DFT results

| Compound | Symmetry | Method | Result |
|---|---|---|---|
| In6Se3S2 | R-3m | r²SCAN+rVV10 | mean on site force constant (In) 58 N/m; mean on site force constant (Se) 75 N/m; mean on site force constant (S) 53 N/m |
| TiW | Fd-3m | r2SCAN | mean on site force constant (Ti) 133 N/m; mean on site force constant (W) 184 N/m |
| churchite-type YPO4·2H2O | - | r²SCAN+rVV10 | mean on site force constant (Y) 245 N/m; mean on site force constant (H) 247 N/m; mean on site force constant (P) 1032 N/m; mean on site force constant (O) 408 N/m |
| RuBr3 | P6_3/mcm | r²SCAN+rVV10 | mean on site force constant (Ru) 229 N/m; mean on site force constant (Br) 103 N/m |
| B2 ScMg | Pm-3m | r2SCAN | mean on site force constant (Sc) 69 N/m; mean on site force constant (Mg) 69 N/m |
| CdCN2 | R-3m | r2SCAN | mean on site force constant (Cd) 111 N/m; mean on site force constant (C) 846 N/m; mean on site force constant (N) 477 N/m |
| CeB2O4Cl | P-1 | r²SCAN+U | mean on site force constant (Ce) 157 N/m; mean on site force constant (B) 649 N/m; mean on site force constant (O) 406 N/m; mean on site force constant (Cl) 57 N/m |
| Cs2PdF6 | Fm-3m | r2SCAN | mean on site force constant (Cs) 31 N/m; mean on site force constant (Pd) 804 N/m; mean on site force constant (F) 133 N/m |
| Ta5As4 | I4/m | r2SCAN | mean on site force constant (Ta) 238 N/m; mean on site force constant (As) 177 N/m |
| tugtupite (Na4BeAlSi4O12Cl) | - | r2SCAN | mean on site force constant (Na) 52 N/m; mean on site force constant (Be) 259 N/m; mean on site force constant (Al) 472 N/m; mean on site force constant (Si) 782 N/m; mean on site force constant (O) 360 N/m; mean on site force constant (Cl) 39 N/m |
| Ca5SeS4 | C2/m | r2SCAN | mean on site force constant (Ca) 87 N/m; mean on site force constant (Se) 98 N/m; mean on site force constant (S) 89 N/m |
| CrTaO4 | I4_1md | r²SCAN+U | mean on site force constant (Cr) 337 N/m; mean on site force constant (Ta) 459 N/m; mean on site force constant (O) 244 N/m |
| LaIn(AsO4)2 | I-4 | r2SCAN | mean on site force constant (La) 237 N/m; mean on site force constant (In) 131 N/m; mean on site force constant (As) 719 N/m; mean on site force constant (O) 247 N/m |
| Ba2CdB6O12 | R-3 | r2SCAN | mean on site force constant (Ba) 92 N/m; mean on site force constant (Cd) 138 N/m; mean on site force constant (B) 651 N/m; mean on site force constant (O) 390 N/m |
| MgCd3Te4 | Amm2 | r²SCAN+rVV10 | mean on site force constant (Mg) 79 N/m; mean on site force constant (Cd) 77 N/m; mean on site force constant (Te) 103 N/m |
| spinel Co3Se4 | Fd-3m | r2SCAN | mean on site force constant (Co) 187 N/m; mean on site force constant (Se) 164 N/m |
| Pr4NS3Cl3 | P6_3mc | r2SCAN | mean on site force constant (Pr) 144 N/m; mean on site force constant (N) 195 N/m; mean on site force constant (S) 94 N/m; mean on site force constant (Cl) 56 N/m |
| Y3O3Se | R-3 | r2SCAN | mean on site force constant (Y) 201 N/m; mean on site force constant (O) 158 N/m; mean on site force constant (Se) 121 N/m |
| BiCrSe3 | P21/m | r²SCAN+rVV10 | mean on site force constant (Bi) 120 N/m; mean on site force constant (Cr) 138 N/m; mean on site force constant (Se) 100 N/m |
| TaO2 | I4_1/a | r2SCAN | mean on site force constant (Ta) 434 N/m; mean on site force constant (O) 222 N/m |
| La2MnN3 | Immm | r2SCAN | mean on site force constant (La) 168 N/m; mean on site force constant (Mn) 206 N/m; mean on site force constant (N) 134 N/m |
| CuBe2GaS4 | I-42m | r2SCAN | mean on site force constant (Cu) 84 N/m; mean on site force constant (Be) 122 N/m; mean on site force constant (Ga) 200 N/m; mean on site force constant (S) 183 N/m |
| Ca2MgP2 | Cmc2_1 | r2SCAN | mean on site force constant (Ca) 77 N/m; mean on site force constant (Mg) 108 N/m; mean on site force constant (P) 108 N/m |
| Sr2SnSbAs | P2_1/m | r²SCAN+rVV10 | mean on site force constant (Sr) 64 N/m; mean on site force constant (Sn) 103 N/m; mean on site force constant (Sb) 81 N/m; mean on site force constant (As) 99 N/m |
| RuO(PO4) | C2/c | r2SCAN | mean on site force constant (Ru) 579 N/m; mean on site force constant (P) 879 N/m; mean on site force constant (O) 325 N/m |
| SrAuF4 | I4/mcm | r2SCAN | mean on site force constant (Sr) 125 N/m; mean on site force constant (Au) 247 N/m; mean on site force constant (F) 86 N/m |
| Cs2MnO4 | Pnma | r²SCAN+U | mean on site force constant (Cs) 34 N/m; mean on site force constant (Mn) 874 N/m; mean on site force constant (O) 230 N/m |
| ScSb3Te6 | R-3m | r²SCAN+rVV10 | mean on site force constant (Sc) 84 N/m; mean on site force constant (Sb) 75 N/m; mean on site force constant (Te) 72 N/m |
| BaVTeO6 | P-31c | r2SCAN | mean on site force constant (Ba) 78 N/m; mean on site force constant (V) 400 N/m; mean on site force constant (Te) 697 N/m; mean on site force constant (O) 219 N/m |
| CeVO4Cl | C2/m | r2SCAN | mean on site force constant (Ce) 214 N/m; mean on site force constant (V) 737 N/m; mean on site force constant (O) 203 N/m; mean on site force constant (Cl) 63 N/m |
| CaRuO4 | I41/amd | r2SCAN | mean on site force constant (Ca) 105 N/m; mean on site force constant (Ru) 686 N/m; mean on site force constant (O) 222 N/m |
| Ca4GeP4 | P4_2/nmc | r2SCAN | mean on site force constant (Ca) 74 N/m; mean on site force constant (Ge) 205 N/m; mean on site force constant (P) 108 N/m |